DFT results

compound & space group & method & result \\
\hline
K3Mg2H7 & I4/mmm & DFT-r2SCAN & C11 58.9 GPa; C12 15.9 GPa; C13 13.9 GPa; C33 51.4 GPa; C44 19.8 GPa; C66 34.8 GPa \\
LaCoGaN (lanthanum cobalt gallium nitride) & P4/nmm, tetragonal & DFT-r2SCAN & C11 190 GPa; C12 53.8 GPa; C13 100 GPa; C33 223 GPa; C44 56.4 GPa; C66 46.2 GPa \\
AgMgPO4 & P-1, triclinic & DFT-r2SCAN & C11 76.6 GPa; C12 39.5 GPa; C13 30.5 GPa; C22 228 GPa; C23 82.4 GPa; C33 179 GPa \\
B11 TiAg & P4/nmm & DFT-r2SCAN & C11 201 GPa; C12 52.1 GPa; C13 92.2 GPa; C33 156 GPa; C44 61.8 GPa; C66 24.7 GPa \\
Y4AgSe3 (yttrium silver selenide) & Cmmm, orthorhombic & DFT-r2SCAN & C44 19.8 GPa; C55 65.7 GPa; C66 20.6 GPa \\
Hf(Se2O5)(SeO4) & Cc & DFT-r2SCAN & C11 96.9 GPa; C12 39.0 GPa; C13 51.2 GPa; C22 65.8 GPa; C23 28.3 GPa; C33 64.6 GPa \\
MnSc2Se4 (manganese scandium selenide) & C2/m, monoclinic & DFT-r2SCAN & C11 87.5 GPa; C12 26.1 GPa; C13 40.9 GPa; C22 114 GPa; C23 36.6 GPa; C33 97.4 GPa \\
USb2O6 & C2/m, monoclinic & r2SCAN+rVV10 & C46 6.9 GPa \\
Sr2Pt2In intermetallic & C2/c, monoclinic & DFT-r2SCAN & C46 2.4 GPa \\
Sr2In3Ge (strontium indium germanide) & Cm, monoclinic & DFT-r2SCAN & C46 -3.7 GPa \\
La3YIn2 intermetallic & Pmc21, orthorhombic & DFT-r2SCAN & C11 61.2 GPa; C12 38.3 GPa; C13 25.4 GPa; C22 80.8 GPa; C23 21.0 GPa; C33 74.5 GPa \\
W5Mo4 & I4/mmm & DFT-r2SCAN & C11 528 GPa; C12 184 GPa; C13 185 GPa; C33 530 GPa; C44 131 GPa; C66 132 GPa \\